DFT results

When substitutional Te on the Sb site in Pa3Rh3Sb4 (I-43d, cubic) is calculated with DD-RSH-CAM (remark: further charges may be stable), the transition level above valence band (+1/0) is 0.25 eV and the transition level below conduction band (+1/0) is 0.48 eV.
We ran HSE06 on substitutional Be on the Ta site in glassy Ta2O5 (site-averaged) (remark: this method missed its lab check; a learned potential made the glass; only 2 of 6 sites gave a value) and found that its vertical level above valence band (charge -3 to -2) is 0.36 eV and its vertical level below conduction band (charge -3 to -2) is 4.61 eV.
When LaZnB5O10 (P21/c) is calculated with r²SCAN, the energy above hull is 0.0 meV/atom, the cohesive energy is 6.54 eV/atom and the density is 4.36 g/cm³.
When a VN(100)/Mg(0001) stack, coincidence cell 4 is calculated with r2SCAN+rVV10, the work of separation is 1.40 J/m², the shortest distance across is 2.12 Å and the contact potential is -0.192 eV.